First-principles data

compound & space group & case & theory & Sommerfeld coefficient γ in r2SCAN, with any correction for spin-orbit coupling [mJ/(mol K²)] \\
\hline
rhombohedral LiBe6 & R-3 & spin-orbit: if heavy & r²SCAN with the coupling to phonons & 3.54 \\
monoclinic Ca2AgGa3 & Cm & - & r²SCAN with the coupling to phonons & 9.31 \\